DFT results

Al16Rh7Sc6 (Fm-3m) by r2SCAN → zz component of the Sc electric-field-gradient tensor in its principal axis system 4.80 ×10²¹ V/m², electric field gradient asymmetry η at the scandium nucleus 0.00, absolute value of the nuclear quadrupole coupling constant of scandium 25.6 MHz, max. NQR freq. (Sc) 5.48 MHz
Cs3RbAu2P2 (Pm) by r2SCAN+rVV10 → zz component of the Rb electric-field-gradient tensor in its principal axis system -2.82 ×10²¹ V/m², electric field gradient asymmetry η at the rubidium nucleus 0.64, absolute value of the nuclear quadrupole coupling constant of rubidium 9.09 MHz, max. NQR freq. (Rb) 4.85 MHz
C26H20N2O2S4 (P-1) by r2SCAN+rVV10 → zz component of the O electric-field-gradient tensor in its principal axis system -14.2 ×10²¹ V/m², electric field gradient asymmetry η at the oxygen nucleus 0.08, absolute value of the nuclear quadrupole coupling constant of oxygen 8.81 MHz, max. NQR freq. (O) 2.64 MHz, zz component of the N electric-field-gradient tensor in its principal axis system -6.05 ×10²¹ V/m², electric field gradient asymmetry η at the nitrogen nucleus 0.14
GeNi9Sr2 (Cmmm) by r2SCAN → zz component of the Sr electric-field-gradient tensor in its principal axis system 5.66 ×10²¹ V/m², electric field gradient asymmetry η at the strontium nucleus 0.13, absolute value of the nuclear quadrupole coupling constant of strontium 41.7 MHz, max. NQR freq. (Sr) 6.94 MHz, zz component of the Ge electric-field-gradient tensor in its principal axis system 6.14 ×10²¹ V/m², electric field gradient asymmetry η at the germanium nucleus 0.17
KSbIF3 (P-1) by r2SCAN → zz component of the K electric-field-gradient tensor in its principal axis system -1.11 ×10²¹ V/m², electric field gradient asymmetry η at the potassium nucleus 0.70, absolute value of the nuclear quadrupole coupling constant of potassium 1.62 MHz, max. NQR freq. (K) 0.873 MHz, zz component of the Sb electric-field-gradient tensor in its principal axis system -28.5 ×10²¹ V/m², electric field gradient asymmetry η at the antimony nucleus 0.35
AuRhTi (Cmcm) by r2SCAN → zz component of the Ti electric-field-gradient tensor in its principal axis system 0.29 ×10²¹ V/m², absolute value of the nuclear quadrupole coupling constant of titanium 1.73 MHz, max. NQR freq. (Ti) 0.364 MHz, zz component of the Rh electric-field-gradient tensor in its principal axis system -2.06 ×10²¹ V/m², electric field gradient asymmetry η at the rhodium nucleus 0.64
CaCuLaNi (Amm2) by r2SCAN → zz component of the Ca electric-field-gradient tensor in its principal axis system -0.37 ×10²¹ V/m², electric field gradient asymmetry η at the calcium nucleus 0.07, absolute value of the nuclear quadrupole coupling constant of calcium 0.368 MHz, max. NQR freq. (Ca) 0.079 MHz, zz component of the La electric-field-gradient tensor in its principal axis system -4.17 ×10²¹ V/m², electric field gradient asymmetry η at the lanthanum nucleus 0.46
VMoS4 (P-6m2) by r2SCAN+rVV10 → zz component of the V electric-field-gradient tensor in its principal axis system -5.88 ×10²¹ V/m², electric field gradient asymmetry η at the vanadium nucleus 0.00, absolute value of the nuclear quadrupole coupling constant of vanadium 7.40 MHz, max. NQR freq. (V) 1.59 MHz, zz component of the Mo electric-field-gradient tensor in its principal axis system -7.71 ×10²¹ V/m², electric field gradient asymmetry η at the molybdenum nucleus 0.00
AgBr5Cs6 (C2/m) by r2SCAN+rVV10 → zz component of the Ag electric-field-gradient tensor in its principal axis system -0.05 ×10²¹ V/m², electric field gradient asymmetry η at the silver nucleus 0.13
OSb3Zr5 (P63/mcm) by r2SCAN → zz component of the Sb electric-field-gradient tensor in its principal axis system 14.5 ×10²¹ V/m², electric field gradient asymmetry η at the antimony nucleus 0.99, absolute value of the nuclear quadrupole coupling constant of antimony 190 MHz, max. NQR freq. (Sb) 50.4 MHz, zz component of the O electric-field-gradient tensor in its principal axis system 0.21 ×10²¹ V/m², electric field gradient asymmetry η at the oxygen nucleus 0.00
AlC2Nb4S (P-6m2) by r2SCAN → zz component of the S electric-field-gradient tensor in its principal axis system 4.01 ×10²¹ V/m², electric field gradient asymmetry η at the sulfur nucleus 0.00, absolute value of the nuclear quadrupole coupling constant of sulfur 6.72 MHz, max. NQR freq. (S) 3.36 MHz
AgB2F8In (P-3) by r2SCAN → zz component of the Ag electric-field-gradient tensor in its principal axis system -2.73 ×10²¹ V/m², electric field gradient asymmetry η at the silver nucleus 0.00, zz component of the In electric-field-gradient tensor in its principal axis system 1.12 ×10²¹ V/m², electric field gradient asymmetry η at the indium nucleus 0.00, absolute value of the nuclear quadrupole coupling constant of indium 20.9 MHz, max. NQR freq. (In) 3.49 MHz
As2STeZr2 (Imm2) by r2SCAN → zz component of the S electric-field-gradient tensor in its principal axis system -0.93 ×10²¹ V/m², electric field gradient asymmetry η at the sulfur nucleus 0.73, absolute value of the nuclear quadrupole coupling constant of sulfur 1.57 MHz, max. NQR freq. (S) 0.849 MHz
CHf4Te5 (C2/m) by r2SCAN → zz component of the C electric-field-gradient tensor in its principal axis system -1.47 ×10²¹ V/m², electric field gradient asymmetry η at the carbon nucleus 0.22
Ag2HgI2Se (Cmc21) by r2SCAN+rVV10 → zz component of the Ag electric-field-gradient tensor in its principal axis system -3.27 ×10²¹ V/m², electric field gradient asymmetry η at the silver nucleus 0.82, zz component of the Se electric-field-gradient tensor in its principal axis system -23.7 ×10²¹ V/m², electric field gradient asymmetry η at the selenium nucleus 0.32, zz component of the I electric-field-gradient tensor in its principal axis system 6.24 ×10²¹ V/m², electric field gradient asymmetry η at the iodine nucleus 0.95
La2PPd2Si (P-6m2) by r2SCAN → zz component of the La electric-field-gradient tensor in its principal axis system -4.45 ×10²¹ V/m², electric field gradient asymmetry η at the lanthanum nucleus 0.00, absolute value of the nuclear quadrupole coupling constant of lanthanum 22.2 MHz, max. NQR freq. (La) 4.75 MHz, zz component of the Si electric-field-gradient tensor in its principal axis system -1.25 ×10²¹ V/m², electric field gradient asymmetry η at the silicon nucleus 0.00
C7H9LiO9S (P-1) by r2SCAN+rVV10 → zz component of the Li electric-field-gradient tensor in its principal axis system 0.051 ×10²¹ V/m², electric field gradient asymmetry η at the lithium nucleus 0.30, absolute value of the nuclear quadrupole coupling constant of lithium 0.049 MHz, max. NQR freq. (Li) 0.025 MHz, zz component of the S electric-field-gradient tensor in its principal axis system -1.93 ×10²¹ V/m², electric field gradient asymmetry η at the sulfur nucleus 0.13
Ca2Pd3As (R-3m) by r2SCAN → zz component of the Ca electric-field-gradient tensor in its principal axis system -1.00 ×10²¹ V/m², electric field gradient asymmetry η at the calcium nucleus 0.00, absolute value of the nuclear quadrupole coupling constant of calcium 0.990 MHz, max. NQR freq. (Ca) 0.212 MHz, zz component of the As electric-field-gradient tensor in its principal axis system 7.81 ×10²¹ V/m², electric field gradient asymmetry η at the arsenic nucleus 0.00
Al3MnSi2Y3 (P-62m) by r2SCAN → zz component of the Y electric-field-gradient tensor in its principal axis system -2.74 ×10²¹ V/m², electric field gradient asymmetry η at the yttrium nucleus 0.69, zz component of the Mn electric-field-gradient tensor in its principal axis system -2.64 ×10²¹ V/m², electric field gradient asymmetry η at the manganese nucleus 0.00, absolute value of the nuclear quadrupole coupling constant of manganese 21.1 MHz, max. NQR freq. (Mn) 6.32 MHz
gallium antimonate (GaSbO4) (Cmmm) by r2SCAN → zz component of the Ga electric-field-gradient tensor in its principal axis system -3.91 ×10²¹ V/m², electric field gradient asymmetry η at the gallium nucleus 0.95, absolute value of the nuclear quadrupole coupling constant of gallium 16.2 MHz, max. NQR freq. (Ga) 9.21 MHz, zz component of the Sb electric-field-gradient tensor in its principal axis system 9.83 ×10²¹ V/m², electric field gradient asymmetry η at the antimony nucleus 0.90
Ag3RuO3F3 (R3) by r2SCAN → zz component of the Ru electric-field-gradient tensor in its principal axis system -4.89 ×10²¹ V/m², electric field gradient asymmetry η at the ruthenium nucleus 0.00, absolute value of the nuclear quadrupole coupling constant of ruthenium 54.4 MHz, max. NQR freq. (Ru) 16.3 MHz, zz component of the O electric-field-gradient tensor in its principal axis system 5.80 ×10²¹ V/m², electric field gradient asymmetry η at the oxygen nucleus 0.89
In4LaNi (Cmcm) by r2SCAN → zz component of the La electric-field-gradient tensor in its principal axis system 6.64 ×10²¹ V/m², electric field gradient asymmetry η at the lanthanum nucleus 0.33, absolute value of the nuclear quadrupole coupling constant of lanthanum 33.1 MHz, max. NQR freq. (La) 7.01 MHz, zz component of the Ni electric-field-gradient tensor in its principal axis system -1.17 ×10²¹ V/m², electric field gradient asymmetry η at the nickel nucleus 0.23
AsP2Se6Tl (P21) by r2SCAN+rVV10 → zz component of the Tl electric-field-gradient tensor in its principal axis system -4.20 ×10²¹ V/m², electric field gradient asymmetry η at the thallium nucleus 0.33, zz component of the As electric-field-gradient tensor in its principal axis system -10.9 ×10²¹ V/m², electric field gradient asymmetry η at the arsenic nucleus 0.08, absolute value of the nuclear quadrupole coupling constant of arsenic 82.0 MHz, max. NQR freq. (As) 41.0 MHz
Sr2Cu2CoAlO7 (Ima2) by r2SCAN+U → zz component of the Al electric-field-gradient tensor in its principal axis system -2.73 ×10²¹ V/m², electric field gradient asymmetry η at the aluminum nucleus 0.06, absolute value of the nuclear quadrupole coupling constant of aluminum 9.69 MHz, max. NQR freq. (Al) 2.91 MHz